Calculated properties

[PBE] monoclinic MgZnO2 (space group Cm): cell volume V (32 atoms) = 392.1 Å³, volume per atom = 12.25 Å³
[r2SCAN+rVV10] monoclinic AlGaV2O8 (space group Cm): cell volume V (24 atoms) = 261.3 Å³
[SevenNet-0 (machine-learned potential)] hexagonal Hf6GaP2 (space group P-62m): cell volume V = 168.1 Å³, number of formula units Z = 1
[PET-MAD-S 1.6+D3(BJ) (machine-learned potential)] orthorhombic In2GaAs2Sb (space group Imm2): cell volume V (Z = 2) = 337.2 Å³, volume per atom = 28.10 Å³
[r2SCAN+rVV10] orthorhombic TmGaS3 (space group Ama2): cell volume V = 492.4 Å³, number of formula units Z = 4
[r2SCAN+rVV10] tetragonal CsGeIBr2 (space group P4bm): cell volume V (Z = 2) = 357.4 Å³
[r2SCAN] tetragonal Ti3Ta5 (space group P-4m2): cell volume V = 142.7 Å³, number of atoms in the cell = 8
[PBEsol] monoclinic Sr2Bi2O2Se3 (space group C2/m): cell volume V (18 atoms) = 432.3 Å³